First-principles data

- silver sulfite (Ag2SO3) in P2_1/c, monoclinic, point defect F_O, 4e position (0.35, 0.22, 0.78), grown under conditions most conducive to this defect: r2SCAN with HSE06 band edges formation energy with Fermi level at valence band top (charge +1) -0.42 eV, formation energy with Fermi level at valence band top (charge 0) 1.20 eV, formation energy with Fermi level at valence band top (charge -1) 3.19 eV
- Ag2CdGeTe2Se2 in C2, Cd vacancy, in the growth that favours it most: r2SCAN+rVV10 with HSE06 band edges formation energy with Fermi level at valence band top (charge 0) 1.55 eV, formation energy with Fermi level at valence band top (charge -1) 1.60 eV, formation energy with Fermi level at valence band top (charge -2) 1.93 eV
- BaN2O2Si2 in Pbcn, orthorhombic, point defect V_Si, optimal growth conditions for forming the defect: r2SCAN with HSE06 band edges formation energy with Fermi level at valence band top (charge -3) 16.61 eV, formation energy with Fermi level at valence band top (charge -4) 19.44 eV
- MgTeO4 in P2/c, O vacancy, site 4g at 0.24 0.12 0.59, in equilibrium with the phases into which the crystal would decompose: r2SCAN with HSE06 band edges (remark: further charges may be stable) formation energy with Fermi level at valence band top (charge +2) -1.30 eV, formation energy with Fermi level at valence band top (charge +1) -0.29 eV, formation energy with Fermi level at valence band top (charge 0) 1.12 eV
- B2BiFO4 in P3_2, trigonal, point defect H_i, optimal growth conditions for forming the defect: r2SCAN with HSE06 band edges (remark: further charges may be stable) formation energy with Fermi level at valence band top (charge +1) -1.89 eV, formation energy with Fermi level at valence band top (charge 0) 3.13 eV, formation energy with Fermi level at valence band top (charge -1) 6.29 eV
- CsFO7P2Si in P2_1, monoclinic, point defect V_F, optimal growth conditions for forming the defect: r2SCAN with HSE06 band edges formation energy with Fermi level at valence band top (charge +1) -2.45 eV, formation energy with Fermi level at valence band top (charge 0) 2.45 eV, formation energy with Fermi level at valence band top (charge -1) 8.08 eV
- Cd2GeP4Sn in I-4, tetragonal, point defect Al_Sn, optimal growth conditions for forming the defect: r2SCAN with HSE06 band edges formation energy with Fermi level at valence band top (charge +1) 1.08 eV, formation energy with Fermi level at valence band top (charge 0) 0.91 eV, formation energy with Fermi level at valence band top (charge -1) 0.94 eV
- BaSr4Au2O8 in I4/mmm, Au vacancy, in the growth that favours it most: r2SCAN with HSE06 band edges formation energy with Fermi level at valence band top (charge -3) 9.53 eV
- AsBBa3O3 in P6_3/mmc, hexagonal, point defect F_O, optimal growth conditions for forming the defect: r2SCAN with HSE06 band edges formation energy with Fermi level at valence band top (charge -1) 4.17 eV
- AgPSr in P6_3/mmc, hexagonal, point defect S_P, optimal growth conditions for forming the defect: r2SCAN with HSE06 band edges formation energy with Fermi level at valence band top (charge +1) 1.52 eV, formation energy with Fermi level at valence band top (charge 0) 2.41 eV
- As4Ga4SZn in R3m, rhombohedral, point defect V_As, 3a site at x = 0, y = 0, z = 0.95, growth conditions giving the lowest defect formation energy: r2SCAN with HSE06 band edges (remark: further charges may be stable) formation energy with Fermi level at valence band top (charge +3) 1.73 eV, formation energy with Fermi level at valence band top (charge +2) 1.93 eV, formation energy with Fermi level at valence band top (charge +1) 1.88 eV, formation energy with Fermi level at valence band top (charge 0) 2.69 eV, formation energy with Fermi level at valence band top (charge -1) 3.22 eV
- gallium arsenide (GaAs), point defect Pt_i, optimal growth conditions for forming the defect: r2SCAN with HSE06 band edges (remark: further charges may be stable) formation energy with Fermi level at valence band top (charge +3) 3.34 eV, formation energy with Fermi level at valence band top (charge +1) 2.52 eV, formation energy with Fermi level at valence band top (charge 0) 2.77 eV
- CuZn2AlSe4 in I-42m, F on Se's site, in the growth that favours it most: r2SCAN with HSE06 band edges formation energy with Fermi level at valence band top (charge +1) 1.09 eV, formation energy with Fermi level at valence band top (charge 0) 3.17 eV, formation energy with Fermi level at valence band top (charge -1) 4.38 eV
- CdCu2GeSe2Te2 in C2, monoclinic, point defect H_i, optimal growth conditions for forming the defect: r2SCAN+rVV10 with HSE06 band edges (remark: further charges may be stable) formation energy with Fermi level at valence band top (charge +1) 1.28 eV, formation energy with Fermi level at valence band top (charge -1) 2.79 eV
- KNbS2 in P6_3/mmc, hexagonal, point defect As_S, optimal growth conditions for forming the defect: r2SCAN with HSE06 band edges formation energy with Fermi level at valence band top (charge 0) 1.27 eV, formation energy with Fermi level at valence band top (charge -1) 1.33 eV
- CuNdS2 in P2_1/c, monoclinic, point defect N_S, 4e position (0.09, 0.73, 0.5), grown under conditions most conducive to this defect: r2SCAN with HSE06 band edges formation energy with Fermi level at valence band top (charge +1) 3.68 eV, formation energy with Fermi level at valence band top (charge 0) 3.68 eV, formation energy with Fermi level at valence band top (charge -1) 3.71 eV
- GaLaOS2 in Pbcm, orthorhombic, point defect N_O, optimal growth conditions for forming the defect: r2SCAN with HSE06 band edges (remark: further charges may be stable) formation energy with Fermi level at valence band top (charge 0) 1.91 eV, formation energy with Fermi level at valence band top (charge -1) 2.40 eV
- wurtzite-stannite Cu2GeHgS4, point defect N_S, 2a site at x = 0, y = 0.71, z = 0.65, growth conditions giving the lowest defect formation energy: r2SCAN with HSE06 band edges formation energy with Fermi level at valence band top (charge 0) 3.41 eV, formation energy with Fermi level at valence band top (charge -1) 3.47 eV
- Li2Mg2NO9P3 in P2_13, cubic, point defect F_O, 12b site (0.01, 0.89, 0.21), in equilibrium with the compound's decomposition products: r2SCAN with HSE06 band edges formation energy with Fermi level at valence band top (charge +1) -2.38 eV, formation energy with Fermi level at valence band top (charge 0) 2.50 eV, formation energy with Fermi level at valence band top (charge -1) 6.12 eV
- Al2Ru3Si3 in P-1, triclinic, point defect Si_Al, 2i site at (0.42, 0.67, 0.06), under the growth conditions most favorable for the defect: r2SCAN with HSE06 band edges (remark: further charges may be stable) formation energy with Fermi level at valence band top (charge +1) 0.07 eV, formation energy with Fermi level at valence band top (charge 0) 0.67 eV
- silver metasilicate (Ag2SiO3) in P2_12_12_1, orthorhombic, point defect P_Si, at the chemical potentials of the host's decomposition phases: r2SCAN with HSE06 band edges formation energy with Fermi level at valence band top (charge +1) -0.13 eV, formation energy with Fermi level at valence band top (charge 0) 1.80 eV
- Ga7N8Sc in Cm, monoclinic, point defect Mg_Ga, Wyckoff position 4b at (0.25, 0.25, 0.5), most favourable chemical potential limit for the defect: r2SCAN with HSE06 band edges (remark: further charges may be stable) formation energy with Fermi level at valence band top (charge +1) 2.63 eV, formation energy with Fermi level at valence band top (charge 0) 1.98 eV, formation energy with Fermi level at valence band top (charge -1) 2.60 eV
- cotunnite-type CaH2 in Pnma, Sr on Ca's site, in the growth that favours it most: r2SCAN with HSE06 band edges formation energy with Fermi level at valence band top (charge +2) -1.67 eV, formation energy with Fermi level at valence band top (charge 0) 0.16 eV
- BeS5Zn4 in I-4m2, tetragonal, point defect Al_Zn, 4e position (0, 0, 0.2), grown under conditions most conducive to this defect: r2SCAN with HSE06 band edges (remark: further charges may be stable) formation energy with Fermi level at valence band top (charge +1) -2.00 eV, formation energy with Fermi level at valence band top (charge -1) 5.23 eV
- scheelite calcium tungstate, point defect F_O, optimal growth conditions for forming the defect: r2SCAN with HSE06 band edges (remark: further charges may be stable) formation energy with Fermi level at valence band top (charge +1) -2.43 eV, formation energy with Fermi level at valence band top (charge 0) 1.70 eV
- CdHg3S4 in Pmn2_1, orthorhombic, point defect V_Cd, optimal growth conditions for forming the defect: r2SCAN+rVV10 with HSE06 band edges formation energy with Fermi level at valence band top (charge +4) -0.12 eV, formation energy with Fermi level at valence band top (charge +3) 0.36 eV, formation energy with Fermi level at valence band top (charge +2) 0.43 eV, formation energy with Fermi level at valence band top (charge +1) 1.18 eV, formation energy with Fermi level at valence band top (charge 0) 1.47 eV, formation energy with Fermi level at valence band top (charge -2) 2.77 eV
- Br3Cu3P4S3 in Pnma, orthorhombic, point defect V_Br, position 8d, fractional coordinates 0.2, 0.05, 0.84, host decomposition products as chemical reservoirs: r2SCAN with HSE06 band edges formation energy with Fermi level at valence band top (charge +1) 0.64 eV, formation energy with Fermi level at valence band top (charge 0) 3.28 eV, formation energy with Fermi level at valence band top (charge -1) 4.35 eV
- zircon-type scandium arsenate, point defect As_Sc, optimal growth conditions for forming the defect: r2SCAN with HSE06 band edges (remark: further charges may be stable) formation energy with Fermi level at valence band top (charge +2) -1.36 eV, formation energy with Fermi level at valence band top (charge 0) 1.50 eV
- BeLiP in P4/nmm, tetragonal, point defect Li_i, optimal growth conditions for forming the defect: r2SCAN with HSE06 band edges formation energy with Fermi level at valence band top (charge +1) 0.24 eV, formation energy with Fermi level at valence band top (charge 0) 1.99 eV
- Ba4O10Ti3 in Fmm2, orthorhombic, point defect O_i, optimal growth conditions for forming the defect: r2SCAN with HSE06 band edges formation energy with Fermi level at valence band top (charge +1) 1.97 eV, formation energy with Fermi level at valence band top (charge 0) 2.01 eV, formation energy with Fermi level at valence band top (charge -1) 4.47 eV
- HgCd2Te3 in Cmc21, Te on Hg's site, in the growth that favours it most: r2SCAN+rVV10 with HSE06 band edges formation energy with Fermi level at valence band top (charge +2) 1.02 eV, formation energy with Fermi level at valence band top (charge +1) 1.05 eV, formation energy with Fermi level at valence band top (charge 0) 1.30 eV, formation energy with Fermi level at valence band top (charge -1) 2.47 eV, formation energy with Fermi level at valence band top (charge -2) 3.38 eV
- GeO16Sn7 in Immm, orthorhombic, point defect O_i, optimal growth conditions for forming the defect: r2SCAN with HSE06 band edges (remark: further charges may be stable) formation energy with Fermi level at valence band top (charge 0) 3.48 eV, formation energy with Fermi level at valence band top (charge -1) 6.78 eV, formation energy with Fermi level at valence band top (charge -2) 9.65 eV